First-principles data

With LDA, we obtain for Cu2NiCo (P4/mmm, No. 123) (remark: doubtful: it includes the strain energy of another functional's geometry) a mixing energy relative to Ni3Co and Cu3Co in the Pm-3m structure of 37.15 meV atom⁻¹.